rhombohedral AlLaO3 (space group R-3c), (F(O)–N(O)) defect complex; PBE0 (remark: the host may rearrange around F_O–N_O(+2)); binding energy for (F(O)-N(O))•• from F(O)• + N(O)• (isolated defects minus complex): 0.07 eV
Pb3ZnSTeSe2 (space group Amm2); HSE06; ⟨d_NN⟩ for Se: 2.570 angstrom
La2ZnSe (space group Cmcm); r²SCAN+rVV10; La 5d contribution to N(E_F) in states per eV per La atom: 0.76; La 4f contribution to N(E_F) in states per eV per La atom: 0.10; Zn 3d contribution to N(E_F) in states per eV per Zn atom: 0.010; Se 4p contribution to N(E_F) in states per eV per Se atom: 0.055
Y6Mg23Ru (space group Fm-3m); r2SCAN; Y 4d contribution to N(E_F) in states per eV per Y atom: 1.43; Ru 4d contribution to N(E_F) in states per eV per Ru atom: 0.31